DFT results

copper zinc silicon selenide in Pmn2_1, No. 31; r2SCAN; energy above hull 4 meV/atom; cohesive energy 3.49 eV/atom; density 5.27 g/cm³; vs expt.: density 5.22 g/cm³ (orthorhombic wurtz-stannite, observed)
Ag2AuPt3 in P-3m1, No. 164; r2SCAN; unscreened plasma energy of free electrons 6.91 eV; least unscreened plasma energy over polarisations 5.12 eV; lowest plasmon 23.72 eV; plasmonic quality −ε1/ε2 at 633 nm 0.57; sunlight absorbed by an opaque piece 31 %; daylight through a 10 nm film 28 %
B4Rh4Sc in P4_2/nmc, No. 137; r2SCAN; electrons per atom (filled shells, Sc 3d) 1.6; band centre from the Fermi level (filled shells, Sc 3d) -2.71 eV; electrons per atom (filled shells, Rh 4d) 8.1; band centre from the Fermi level (filled shells, Rh 4d) -3.70 eV; electrons per atom (filled shells, B 2p) 2.5; band centre from the Fermi level (filled shells, B 2p) -4.93 eV
BaCoLa2 in P-3m1, No. 164; r2SCAN; shear modulus 8.4 GPa; Young's modulus 22.2 GPa; Poisson ratio 0.33; density 5.31 g/cm³; hydrostatic bulk modulus 20.3 GPa; universal anisotropy index 2.5
tetradymite-type Sb2SeTe2; r²SCAN+rVV10; exfoliation energy 19.9 meV/Å²; exfoliation energy without the dispersion term 5.24 meV/Å²
SrLaFe2O6 in R32; r²SCAN+U; plasma frequency 2.49 eV; rms Fermi velocity 5.14 ×10⁵ m/s; resistivity times mean free path 42.9 ×10⁻¹⁶ Ω m²; lowest plasma frequency 2.44 eV; highest plasma frequency 2.58 eV; resistivity times mean free path along best axis 40.8 ×10⁻¹⁶ Ω m²
MoPd7 in I4/mmm, No. 139; r2SCAN (remark: metallic, and in good metals electrons carry most of the heat); bulk over shear modulus 2.59; longitudinal sound speed 5.07 km/s; transverse sound speed 2.56 km/s; mean sound speed 2.87 km/s; Debye temperature 347 K; minimum lattice thermal conductivity 0.94 W/(m K)
LaZr3F15 in R3m; r2SCAN; electron Frohlich coupling 23.7; hole Frohlich coupling 20.4; mean longitudinal polar phonon 48 meV
ScSe2 in P2_1/c, No. 14; the learned potential PET-MAD, at its own relaxed structure and not DFT's; volume in a learned potential, at its own relaxed structure 20.51 Å³ per atom; formation energy in a learned potential, at its own relaxed structures -1.463 eV per atom; energy above rivals in a learned potential, at its own relaxed structures 186 meV per atom
FrK2TaTe4 in I-42m, No. 121; r²SCAN+rVV10; formation energy -0.92 eV/atom
As2BaCaO7 in P-1, No. 2; r2SCAN; volume 15.1 Å³/atom
BCuSe2 in C2/m, No. 12, calculated at 600 K; r2SCAN; median speed (heat carriers along the worst direction) 1.2 km/s